Calculated properties

With r²SCAN, we obtain for ZnGe(BO3)2 (R-3) a magnetic moment of 0.00 μB per atom.
With HSE06+D3, we obtain for GeBrF3 (Cmc2_1, orthorhombic) a magnetic moment of 0.00 μB per atom.
Calculations on Rb2UI4Cl2 (C2/m, monoclinic) with r²SCAN+U yield a magnetic moment of 0.22 μB per atom.
With r²SCANh, we obtain for LiBe2AlO4 (lithium beryllium aluminum oxide) (R-3m, rhombohedral) a magnetic moment of 0.00 μB per atom.
With r²SCAN, we obtain for the Gd-Pt compound GdPt3 (Pm-3m, cubic) a magnetic moment of 0.00 μB per atom.
Calculations on Sr3Ru2O7 (bilayer strontium ruthenate) (I4/mmm, tetragonal) with EV93 yield a magnetic moment of 0.34 μB per atom.
Calculations on Tb2Zn3Ge5 (terbium zinc germanide) (Pm, monoclinic) with r²SCAN (remark: 4f moments left out) yield a magnetic moment of 0.00 μB per atom.
With r²SCAN, we obtain for KGd4H3Br8 (Pm, monoclinic) a magnetic moment of 0.00 μB per atom.
With r²SCAN, we obtain for Cs2NaSmF6 (Fm-3m) (remark: 4f moments left out) a magnetic moment of 0.00 μB per atom.
Calculations on RbLiMoO4 (Cc) with r²SCAN yield a magnetic moment of 0.00 μB per atom.
Calculations on the Mn-Cu-Au compound MnCu3Au4 (Pmma, orthorhombic) with r²SCAN yield a magnetic moment of 0.54 μB per atom.
Calculations on a (001) slab of Fe-Co-Ni compound FeCo6Ni2 (Immm, orthorhombic) (10.5 Å thick film) with r²SCAN yield a magnetic moment of 1.75 μB per atom.